{"compound": "lanthanum iridium boride LaIr4B4", "space_group": "P4_2/n, no. 86", "method": "DFT-r2SCAN", "volumetric mass density [g/cm^3]": 13.39, "atomization energy per atom [eV/atom]": 6.99, "N(E_F) [per eV per atom]": 0.25}
{"compound": "potassium scandium iridium oxide KScIr2O6", "space_group": "C2/m, no. 12", "method": "DFT-r2SCAN", "volumetric mass density [g/cm^3]": 6.15, "decomposition energy (negative if stable) [meV/atom]": 95, "atomization energy per atom [eV/atom]": 5.31}
{"compound": "lanthanum yttrium nitride La3YN", "space_group": "Pm-3m, no. 221", "method": "DFT-PBEsol", "volumetric mass density [g/cm^3]": 6.364, "average nearest-neighbour interatomic distance [Å]": 2.781, "lattice constant a [Å]": 5.137, "average of the 12 shortest interatomic distances from the Y site [Å]": 3.633}
{"compound": "nickel zinc boride Ni9Zn2B8", "space_group": "C2/m, no. 12", "method": "DFT-r2SCAN", "volumetric mass density [g/cm^3]": 7.55, "decomposition energy (negative if stable) [meV/atom]": 16, "atomization energy per atom [eV/atom]": 5.21, "N(E_F) [per eV per atom]": 0.29}
{"compound": "CdSO4", "space_group": "I41/amd", "method": "DFT-r2SCAN", "volumetric mass density [g/cm^3]": 4.77, "decomposition energy (negative if stable) [meV/atom]": 39, "atomization energy per atom [eV/atom]": 4.06, "observed": "CdSO4 (orthorhombic, Pmn21): density 4.69 g/cm³ (298 K)"}
{"compound": "L1₂-ordered AgPt3", "method": "DFT-PBEsol", "volumetric mass density [g/cm^3]": 18.85, "average nearest-neighbour interatomic distance [Å]": 2.785, "lattice constant a [Å]": 3.938, "mean separation ⟨d⟩ between platinum and its 12 closest neighbors [Å]": 2.785, "mean separation ⟨d⟩ between silver and its 12 closest neighbors [Å]": 2.785, "observed": "a = 3.9 Å (AuCu3 I type (L1_2))"}
{"compound": "Ba4AgCu2FeO8", "space_group": "P4_2/mmc, no. 131", "method": "r2SCAN+U", "volumetric mass density [g/cm^3]": 6.37, "decomposition energy (negative if stable) [meV/atom]": 44}
{"compound": "KB5O7(OH)2·H2O", "space_group": "P2_1/c, no. 14", "method": "r2SCAN+rVV10", "volumetric mass density [g/cm^3]": 2.20, "decomposition energy (negative if stable) [meV/atom]": -6, "atomization energy per atom [eV/atom]": 5.69}